DFT results

| Compound | Space group | Method | Result |
|---|---|---|---|
| Al$_5$Sr$_3$ | P6$_3$/mmc | DFT-r2SCAN | partial DOS of Sr 4d states at E$_F$ per eV and Sr atom 0.33; partial DOS of Al 3p states at E$_F$ per eV and Al atom 0.30 |
| Ag$_6$GaSn | P4/mmm | DFT-r2SCAN | partial DOS of Ag 4d states at E$_F$ per eV and Ag atom 0.056; partial DOS of Ga 4s states at E$_F$ per eV and Ga atom 0.12; partial DOS of Ga 4p states at E$_F$ per eV and Ga atom 0.55; partial DOS of Sn 5s states at E$_F$ per eV and Sn atom 0.093; partial DOS of Sn 5p states at E$_F$ per eV and Sn atom 0.64 |